Calculated properties

Sr5As3H [P6_3/mcm] was studied in the Wannier-Mott model (on r²SCAN's masses and permittivity) (remark: by the Wannier-Mott model), where its computed exciton binding energy E_b accounted for in the optical band gap equals 0.03 eV.